First-principles data

1. KCl(100) [Fm-3m] covered by Cu(111) [Fm-3m]: r2SCAN+rVV10 minimum interfacial distance 2.74 Å, interfacial dipole 1.73 eV
2. In4Se3(010) [Pnnm] covered by BaNb4O6(001) [P4/mmm]: r2SCAN+rVV10 minimum interfacial distance 2.39 Å, interfacial dipole -3.35 eV
3. Pm-3m NbIr3(111) on P42/mnm ZnF2(101): r2SCAN+rVV10 minimum interfacial distance 2.06 Å, interfacial dipole -0.70 eV
4. BiGaO3(001) [Pcca] covered by TaRu(111) [P4/mmm]: r2SCAN+rVV10 minimum interfacial distance 1.91 Å, interfacial dipole -0.392 eV
5. Ge(110) [Fd-3m] covered by SiO2(100) [P4_12_12]: r2SCAN+rVV10 minimum interfacial distance 1.81 Å
6. BaMg2Sb2(10-11) [P-3m1] covered by W2C(101) [Pbcn]: r2SCAN+rVV10 minimum interfacial distance 2.18 Å, interfacial dipole 1.51 eV
7. I4/mmm Pt2Si(101) on Fm-3m CdO(100), fit 2: r2SCAN+rVV10 minimum interfacial distance 2.25 Å, interfacial dipole 0.614 eV
8. ZnCl2(010) [Pna2_1] covered by WN(10-10) [P-6m2]: r2SCAN+rVV10 minimum interfacial distance 2.05 Å, interfacial dipole -1.26 eV
9. CdS(10-10) [P6_3mc] covered by Ti5Al2C3(0001) [R-3m]: r2SCAN+rVV10 minimum interfacial distance 2.43 Å, interfacial dipole -0.29 eV
10. CdSnP2(110) [I-42d] covered by RuAl(110) [Pm-3m]: r2SCAN+rVV10 minimum interfacial distance 2.23 Å, interfacial dipole 0.17 eV
11. Cu2CdSiS4(010) [Pmn2_1] covered by RuO2(110) [P4_2/mnm]: r2SCAN+rVV10 minimum interfacial distance 1.92 Å, interfacial dipole 0.397 eV
12. GeTe(11-20) [R3m] covered by Ni(110) [Fm-3m]: r2SCAN+rVV10 minimum interfacial distance 2.24 Å, interfacial dipole -0.13 eV
13. Pmmn Cu3Sn(021) on R-3m GeSb2Te4(0001): r2SCAN+rVV10 minimum interfacial distance 2.69 Å
14. AlAs(110) [F-43m] covered by Ni3C(10-14) [R-3c]: r2SCAN+rVV10 minimum interfacial distance 2.28 Å, interfacial dipole -0.30 eV
15. ZnSb(001) [Pbca] covered by Y2BiO2(103) [I4/mmm]: r2SCAN+rVV10 minimum interfacial distance 2.01 Å, interfacial dipole -0.55 eV
16. P63/mmc V2AlC(0001) on Fm-3m BaO(100): r2SCAN+rVV10 minimum interfacial distance 1.74 Å, interfacial dipole 3.41 eV
17. CaGe2O5(100) [P-1] covered by Mo3Ga(100) [Pm-3n]: r2SCAN+rVV10 minimum interfacial distance 2.04 Å, interfacial dipole -2.35 eV
18. Pm-3m LaB6(111) on F-43m GaAs(110): r2SCAN+rVV10 minimum interfacial distance 2.10 Å, interfacial dipole -0.733 eV
19. Fm-3m Ag(100) on Fm-3m KF(100): r2SCAN+rVV10 minimum interfacial distance 2.74 Å, interfacial dipole 1.54 eV
20. C(111) [Fd-3m] covered by CuPN2(100) [I-42d]: r2SCAN+rVV10 minimum interfacial distance 1.50 Å
21. InSbS3(001) [Pnma] covered by Fe(110) [Im-3m]: r2SCAN+rVV10 minimum interfacial distance 2.17 Å, interfacial dipole 0.286 eV
22. Fd-3m LaNi2(110) on R-3m NaInSe2(01-12): r2SCAN+rVV10 minimum interfacial distance 2.35 Å, interfacial dipole -2.05 eV
23. Pmmn RuB2(110) on P-3m1 CaZn2As2(0001), fit 4: r2SCAN+rVV10 minimum interfacial distance 2.19 Å, interfacial dipole 1.16 eV
24. Y3Al5O12(110) [Ia-3d] covered by Sm2O2Te(103) [I4/mmm]: r2SCAN+rVV10 minimum interfacial distance 1.83 Å